First-principles data

MACE-MPA-0 (machine-learned potential) gives Li2MnCl4 [I-42m] a unit cell volume of 359.8 Å³, a number of atoms in the cell of 14 and a volume per atom of 25.70 Å³.